Simulation summary

Calculations on Mo3Rh2N [P4132] with DFT (r2SCAN) yield a unit cell volume (24 atoms) of 312.5 Å³ and a volume per atom of 13.02 Å³.